Simulation summary

HSE06 gives Ga2Y4O (P21/m) a Λ at κ_cum/κ_L = 0.5 (HSE06 phonon BTE, 300 K) of 21.0 nm and a HSE06-BTE ratio of four-phonon to total scattering for heat-conducting modes at T = 300 K of 11.4 %.
r²SCAN+rVV10 gives C13H10BrClN2PdS (P-1) an energy spacing of the two uppermost valence bands of 0.07 eV.
r²SCAN+rVV10 predicts that I4/mmm Ba2ZrO4(001) on P42/mnm SnO2(110) has a work of interfacial separation of 1.04 J/m2, a minimum atom–atom distance between film and substrate of 1.95 Å and an interface dipole barrier of -2.57 eV.
r²SCAN+rVV10 predicts that AuSbTe(001) surface (C2/c) (top layer Te, then Au, from the bulk band edges) has a surface IP of 5.41 eV.
r2SCAN gives PdNiLaAs2 (P4/nmm) a Fermi-level density of states of 0.36 per eV per atom.
PBEsol predicts that Sb2GaP3 (R3) (constrained to the In2GaP3 lattice) (remark: without LO-TO splitting) has a highest Γ-point phonon frequency of 382 cm⁻¹.
r2SCAN predicts that TaBaAsO6 (P312) has a highest longitudinal piezoelectric constant e of 0.16 C m⁻², a longitudinal d_max of 2.5 pC/N, a maximum shear piezoelectric coefficient d of 7.3 pC/N, an unsigned hydrostatic piezo coefficient d_h of 0.0 pC/N, a largest longitudinal piezoelectric voltage constant of 18.9 mV m/N and a (k_t²)_max of 0.1 %.
r2SCAN gives Au3PdBa2 (Pmm2) a worst-axis ρ_0λ of 45.5 ×10⁻¹⁶ Ω m².
HSE06 gives Pb3SiO8 (P3221) a computed lowest direct bandgap of 0.19 eV.
EAM (force field) gives Ni3Pt2Co2 (Cm) a volume per atom of 11.8 Å³/atom.
r2SCAN predicts that L21 SnMnCo2(331) surface has a workfunction of 4.28 eV.
r2SCAN gives Ga4YLa2 (Immm) a first-neighbor distance r(Ga–Ga) of 2.41 Å, a minimum La–Ga interatomic distance of 3.18 Å and a minimum Y–Ga interatomic distance of 3.26 Å.
r2SCAN predicts that VRh2Si (Cmcm) has a 4d-projected local density of states at the Fermi level per eV per rhodium atom of 0.48, a 3d-projected local density of states at the Fermi level per eV per vanadium atom of 1.23 and a 3p-projected local density of states at the Fermi level per eV per silicon atom of 0.16.
r²SCAN with spin–orbit coupling gives conduction electrons in ZnHgTe2 (P-4m2) (remark: The undoped crystal's own electrons and holes change the coefficient by 10 μV/K or more up to 10¹⁸ per cm³ at 900 K, and the second set's often at heavier doping and lower temperature too. Those values hang on the gap, and on giving electrons and holes the same relaxation time. r2SCAN usually makes a gap too narrow. HSE06 gives these bands a gap of 0.67 eV) a maximum PF/τ at 300 K of 0.73 ×10¹⁰ W/(m K² s), a maximum PF/τ at 600 K of 3.1 ×10¹⁰ W/(m K² s) and a maximum PF/τ at 900 K of 8.8 ×10¹⁰ W/(m K² s).
r²SCAN+rVV10 predicts that Sn2Sr6NS (Fm-3m) has an ε′(633 nm) of 11 and an imaginary part of the dielectric function at 633 nm of 3.7.
r²SCAN+rVV10 gives Cd2TeSe (P3m1) a minimum Cd–Se interatomic distance of 2.64 Å and a minimum Cd–Te interatomic distance of 2.78 Å.
r2SCAN predicts that In3Hf2Mg (Cmmm) has an abs. cross section per particle volume (small sphere in water, 400–700 nm) of 11 μm²/μm³ and an abs. cross section per particle volume (small sphere in water, 700–1350 nm) of 5.0 μm²/μm³.
SG4 gives Ta4Ti3C7 (R3m) an electronic density of states near the Fermi level (within about 0.4 eV) of 0.292 states/eV per atom.
MACE-MPA-0 (machine-learned potential) predicts that Sr4CoAu (P4/mmm) has a lowest zone-centre optic mode frequency (negative when imaginary) of 12.36 cm⁻¹.
r²SCAN+rVV10 with HSE06 band edges predicts that the Pm-3m TmAu (100)/Immm Na2PtO2 (001) contact (remark: this method failed a lab check: a barrier's change between two metals on one substrate; 4f levels left out) has a Schottky barrier Φ_n of 1.37 eV and a Schottky barrier Φ_p of 1.82 eV.
r²SCAN with spin–orbit coupling predicts that NbLiO2 (P63/mmc) has an undoped electrical conductivity over relaxation time along the a axis at 900 K of 0.00019 ×10¹⁸ per Ω m s.
r2SCAN predicts that Sn3Rh4La2Ge (P-4m2) has a density of states at the Fermi level with spin-orbit coupling of 0.60 per eV per atom.
r2SCAN predicts that Pt4B (I41/amd) has an unscreened plasma frequency of 5.59 eV, an rms band velocity at the Fermi level of 6.24 ×10⁵ m/s, a ρλ of 10.8 ×10⁻¹⁶ Ω m², an ω_p,min of 5.29 eV, a maximum plasma frequency of 6.15 eV and a ρλ product along the best axis of 8.93 ×10⁻¹⁶ Ω m².
r²SCAN shifted to the HSE06 gap gives Li4As2O7 (P-1) an optical absorption edge at 1 μm⁻¹ (direct transitions only) of 6.34 eV, a computed absorption onset relative to the band gap of 0.34 eV, an optical absorption edge at 10 μm⁻¹ (direct transitions only) of 6.92 eV, a linear absorption coefficient (direct transitions, 589 nm) of 0.00 per μm and a photovoltaic efficiency limit of a 0.5 μm film from direct optical transitions of 0.0 %.
r²SCAN+rVV10 gives SnTiO3 (I4/m) a principal EFG component V_zz at the Ti site of 2.45 ×10²¹ V/m², a η_Q(Ti) of 0.05, an absolute value of the nuclear quadrupole coupling constant of titanium of 14.6 MHz, a highest-frequency Ti NQR line of 3.13 MHz, a principal EFG component V_zz at the Sn site of -25.3 ×10²¹ V/m² and a η_Q(Sn) of 0.33.
vdW-DF3-opt1 gives BiScO4 (Cmmm) ((010)-plane biaxial strain: +1%, cell clamped out of plane) a computed band gap E_g of 0.00 eV.
r²SCAN+rVV10 gives Sn3Te3Se (P21/m) a minimum Sn–Se interatomic distance of 2.97 Å and a minimum Sn–Te interatomic distance of 2.97 Å.
r2SCAN gives Ni2Pt3Zn4 (C2/m) a minimum Pt–Zn interatomic distance of 2.55 Å and a minimum Ni–Zn interatomic distance of 2.57 Å.
SOGGA gives an atomically thin sheet of Mn2SSe2 (bilayer, one layer rotated by 180°, Se directly above S) a net spin moment of 1.56 μB per atom.
r2SCAN gives B-type AlP3O9 (remark: without LO-TO splitting) a highest Γ-point phonon frequency of 1360 cm⁻¹.
r2SCAN gives a bismuth dopant on a tin site (BiSn) in SnNi4Sr2As3 (P-4m2) (substitution level 1/4) a length of lattice vector a of 4.262 Å, a c-axis lattice parameter of 9.946 Å, an average of the 4 shortest interatomic distances from the doping site of 2.571 Å and a change in average atomic volume of 0.785 %.
r2SCAN predicts that NiSi3P3(100) surface (P21) (top layer Si, then 2 P) has a workfunction of 5.21 eV.